Computed values

* rhombohedral KTlO₂ (R3̄m): PET-OMAD-S (machine-learned potential) lowest Γ-point phonon frequency excluding acoustic modes (imaginary reported as negative) 101.2 1/cm, isotropically averaged linear thermal expansion coefficient (TEC) at room temperature 17.54 ppm/°C, basal-plane linear expansion coefficient α⊥ at room temperature 12.93 ppm/°C, c-axis coefficient of thermal expansion (CTE) at room temperature 26.76 ppm/°C, Grüneisen coefficient at a temperature of 300 K 1.705, molar heat capacity at constant pressure and 300 K 91.64 J/(mol K)
* tetragonal Mo₂Al₃ (I4/mmm): PBEsol lowest Γ-point phonon frequency excluding acoustic modes (imaginary reported as negative) 143.8 1/cm, isotropically averaged linear thermal expansion coefficient (TEC) at room temperature 7.747 ppm/°C, Grüneisen coefficient at a temperature of 300 K 1.426, molar heat capacity at constant pressure and 300 K 114.30 J/(mol K), entropy at 298.15 K 129.10 J/(mol K)